Calculated properties

- holmium(III) nitride (Fm$\bar{3}$m): DFT (PBE) conventional cell volume (Z = 4) 115.9 Å³
- SnRe2S5Te (P3m1): rev-vdW-DF2 conventional cell volume 183.7 Å³, number of formula units Z 1
- ZnAl (R$\bar{3}$m): LAK conventional cell volume (hexagonal axes, Z = 3) 94.16 Å³
- spinel cadmium manganite: r2SCAN+U conventional cell volume 336.0 Å³, number of atoms in the cell 28, volume per atom 12.00 Å³
- RbNa$_{2}$CuS$_{2}$ (I4/mmm): MACE-MPA-0 (machine-learned potential) conventional cell volume (12 atoms) 332.2 Å³, volume per atom 27.68 Å³
- cubic zirconium(III) nitride: revPBE conventional cell volume (Z = 4) 97.40 Å³, volume per atom 12.17 Å³
- Sr$_{3}$Re$_{2}$O$_{9}$ (R$\bar{3}$m): DFT (PBE) conventional cell volume (hexagonal axes) 545.6 Å³, number of formula units Z 3
- Cs$_{3}$RbBr$_{2}$I$_{2}$ (I4mm): PET-OMat-S (machine-learned potential) conventional cell volume 726.0 Å³, number of formula units Z 2
- CaScCu2Al2 (P-3m1): SevenNet-0 (machine-learned potential) conventional cell volume (Z = 1) 114.7 Å³
- anatase-type zirconium(IV) oxide: DFT (r2SCAN) conventional cell volume (12 atoms) 172.6 Å³
- PtNiGeSi (P2$_{1}$/m): DFT (PBEsol) conventional cell volume (Z = 2) 112.7 Å³
- Mg2PtAg (P4/mmm): optB88-vdW conventional cell volume (4 atoms) 68.10 Å³
- KY(TeO$_{3}$)$_{2}$ (Pnma): DFT (PBEsol) conventional cell volume 687.2 Å³, number of formula units Z 4
- Ba$_{3}$CrSbO$_{3}$ (P6$_{3}$/m): r2SCAN+rVV10 conventional cell volume (16 atoms) 379.7 Å³
- YIn$_{7}$Si$_{8}$O$_{28}$ (C2): r2SCANh conventional cell volume (88 atoms) 1056 Å³
- trizirconium tetranitride (P4/mmm): DFT (r2SCAN) conventional cell volume 93.31 Å³, number of formula units Z 1, volume per atom 13.33 Å³